compound, space group, method, remark, result
Lu2CuTiO6 (lutetium copper titanium oxide), P2_1/c, r²SCAN+U, -, unit-cell volume (20 atoms) 221.8 Å³; volume per atom 11.09 Å³
MgZn2-type Re2Sc, -, PET-MAD-S 1.6 (machine-learned potential), -, unit cell volume (Z = 4) 204.6 Å³
Pt-Ag compound Pt5Ag, P4/mmm, MS-B86bl, -, volume of the conventional unit cell 91.44 Å³; number of atoms in the cell 6
CdAl4Sb4Se, R3m, SevenNet-l3i5 (machine-learned potential), -, cell volume (hexagonal axes) 907.0 Å³; number of atoms in the cell 30
Mg2BN2H, Imm2, r2SCAN, -, volume of the unit cell (12 atoms) 158.5 Å³; volume per atom 13.21 Å³
La-Pt-Cu-Ag compound La4Pt2Cu3Ag3, Fmm2, BEEF-vdW, doubtful: it relaxed to a cell whose proportions differ from the given one's by over 8%, volume of the conventional unit cell (Z = 4) 1134 Å³; volume per atom 23.63 Å³
Na2LiAu3C6 (sodium lithium gold carbide), R32, LAK, -, volume of the conventional unit cell (hexagonal axes) 700.0 Å³; number of atoms in the cell 36; volume per atom 19.44 Å³
Y2SiBr2, R-3m, r²SCAN+D3(BJ), -, unit cell volume (hexagonal axes) 428.2 Å³; number of formula units Z 3
BAlN2, P3m1, PBEsol, -, unit cell volume (8 atoms) 65.42 Å³
Al3MoO6 (aluminum molybdenum oxide), R3, r²SCAN+U, -, conventional cell volume (hexagonal axes) 282.3 Å³; number of formula units Z 3; volume per atom 9.410 Å³
Mg-Pt-In compound Mg4Pt5In, P4/mmm, r2SCAN, -, volume of the unit cell (Z = 1) 158.9 Å³; volume per atom 15.89 Å³
Sc2S3, Pnma, HISS, -, cell volume V 369.3 Å³; number of atoms in the cell 20; volume per atom 18.46 Å³